Simulation summary

Calculations on interstitial Ti in Ge1 O4 Ti1 in Cmmm, #65 with hybrid DFT (HSE06) yield a (4+/3+) charge transition level above the VBM of 2.79 eV and a (4+/3+) charge transition level below the CBM of 0.10 eV.

Calculations on Si vacancy in SrSiN2 in P21/c with hybrid DFT (HSE06) yield a (2+/+) charge transition level above the VBM of 1.44 eV, a (2+/+) charge transition level below the CBM of 2.63 eV, a (3-/4-) charge transition level above the VBM of 2.05 eV and a (3-/4-) charge transition level below the CBM of 2.02 eV.

Calculations on Nb replacing Zr in O9 Pb3 Ti2 Zr1 in Cm, #8 with hybrid DFT (HSE06) yield a (+/0) charge transition level above the VBM of 2.96 eV and a (+/0) charge transition level below the CBM of 0.42 eV.

With hybrid DFT (HSE06), we obtain for a N–Zr defect pair (N_O–Zr_La) in hexagonal La2O3 in P-3m1, #164 (remark: the host may rearrange around N_O–Zr_La(+6); N_O–Zr_La(+6) may not be converged; the host may rearrange around N_O–Zr_La(+5); N_O–Zr_La(+5) may not be converged) a (6+/5+) charge transition level above the VBM of 1.10 eV and a (6+/5+) charge transition level below the CBM of 4.20 eV.

With DFT (r2SCAN), we obtain for F on O's site next to a vacancy of O in alpha-SnO in P4/nmm a (3+/+) charge transition level above the VBM of -0.06 eV.

Calculations on a Zn vacancy in Mo2 O9 Zn3 in P21/m, #11 (Wyck. 2e, frac. coords [0.1, 0.25, 0.76]) with hybrid DFT (HSE06) yield a (2+/+) charge transition level above the VBM of 0.16 eV, a (2+/+) charge transition level below the CBM of 4.34 eV, a (-/2-) charge transition level above the VBM of 1.42 eV and a (-/2-) charge transition level below the CBM of 3.07 eV.

Calculations on a F vacancy in Au1 F4 Li1 in C2/c, #15 (Wyckoff site 8f, x = 0.13, y = 0.34, z = 0.18) with r²SCAN with HSE06 band edges yield a (+/0) charge transition level above the VBM of 1.84 eV, a (+/0) charge transition level below the CBM of 2.50 eV, a (0/-) charge transition level above the VBM of 3.82 eV and a (0/-) charge transition level below the CBM of 0.52 eV.

Calculations on N replacing S in wurtz-stannite Cu2MgSiS4 (on the 2a site, fractional coordinates 0, 0.7, 0.34) with DD-RSH-CAM (remark: further charges may be stable) yield a (0/-) charge transition level above the VBM of 1.61 eV and a (0/-) charge transition level below the CBM of 2.22 eV.

Calculations on Li on Sr's site in SrCuSb in P63/mmc with hybrid DFT (HSE06) yield a (0/-) charge transition level above the VBM of 0.00 eV and a (0/-) charge transition level below the CBM of 0.40 eV.

With hybrid DFT (HSE06), we obtain for Si on Al's site in CaAl4S7 in Pmn21 (site 4b at 0.12 0.65 0.22) a (+/-) charge transition level above the VBM of 3.31 eV and a (+/-) charge transition level below the CBM of 1.21 eV.

Calculations on La replacing Sr in Be2 N2 Sr1 in I4/mcm, #140 with hybrid DFT (HSE06) yield a (+/0) charge transition level above the VBM of 3.02 eV and a (+/0) charge transition level below the CBM of 0.04 eV.

With r²SCAN with HSE06 band edges, we obtain for Mg replacing Cu in chalcopyrite CuGaSe2 in I-42d, #122 (remark: further charges may be stable) a (+/0) charge transition level above the VBM of 1.34 eV and a (+/0) charge transition level below the CBM of 0.01 eV.

With r²SCAN with HSE06 band edges, we obtain for Al on Ge's site in MgGeO3 in Pbca (site 8c at 0.19 0.03 0.84) a (0/-) charge transition level above the VBM of 1.52 eV and a (0/-) charge transition level below the CBM of 3.48 eV.

Calculations on Mg on Cu's site in AgCu2AsS4 in I-42m with DD-RSH-CAM yield a (+/0) charge transition level above the VBM of 1.47 eV and a (+/0) charge transition level below the CBM of 0.01 eV.

With r²SCAN+rVV10 with HSE06 band edges, we obtain for a Ga vacancy in Cu1 Ga1 Se1 Te1 in Cc, #9 (remark: further charges may be stable) a (0/-) charge transition level above the VBM of 0.04 eV, a (0/-) charge transition level below the CBM of 1.32 eV, a (-/2-) charge transition level above the VBM of 0.28 eV, a (-/2-) charge transition level below the CBM of 1.08 eV, a (2-/3-) charge transition level above the VBM of 0.58 eV and a (2-/3-) charge transition level below the CBM of 0.78 eV.

Calculations on an O vacancy in Al10 O16 Zn1 in R3m, #160 (Wyckoff 9b, (x, y, z) = (0.19, 0.81, 0.02)) with hybrid DFT (HSE06) (remark: further charges may be stable) yield a (2+/+) charge transition level above the VBM of 3.05 eV, a (2+/+) charge transition level below the CBM of 3.36 eV, a (+/0) charge transition level above the VBM of 3.36 eV and a (+/0) charge transition level below the CBM of 3.05 eV.